Computed values

Crystal & Symmetry & Functional & Result \\
\hline
Y3Ag4Si4 & Immm & r²SCAN & elastic constant (C11) 184 GPa; elastic constant (C12) 70.6 GPa; elastic constant (C13) 52.3 GPa; elastic constant (C22) 169 GPa; elastic constant (C23) 61.0 GPa; elastic constant (C33) 195 GPa \\
rhombohedral GaZnAg2Y4 & R-3m & PBEsol & elastic constant C33 123.3 GPa; elastic constant C44 26.74 GPa; Poisson's ratio (Hill average) 0.322; longitudinal speed of sound in a polycrystal 4.164 km/s; transverse speed of sound in a polycrystal 2.133 km/s; elastic Debye temperature 251.5 K \\
Cs2Co3ScF12 & P-1 & r²SCAN+U & mean Bader charge (Cs) 0.95 e; mean Bader charge (Co) 1.71 e; mean Bader charge (Sc) 2.25 e; mean Bader charge (F) -0.77 e \\
C4H4N2O10V4Zn & Cmcm & HSE06 & sizes of the largest moments within atomic spheres (V) 0.44 μB; sizes of the largest moments within atomic spheres (O) 0.20 μB \\